Calculated properties

crystal, functional, result
SrTiO3 (100) [Pm-3m]/InGa3N4 (010) [Cm] [wurtzite (11-20)], r²SCAN+rVV10 with HSE06 band edges, valence band offset (SrTiO3 relative to InGa3N4) -1.15 eV; conduction band offset (SrTiO3 relative to InGa3N4) 0.00 eV
SrNb2O6 (010) [P21/c]/CaF2 (110) [Fm-3m], r²SCAN+rVV10 with HSE06 band edges, valence band offset (SrNb2O6 relative to CaF2) 2.00 eV; conduction band offset (SrNb2O6 relative to CaF2) -2.98 eV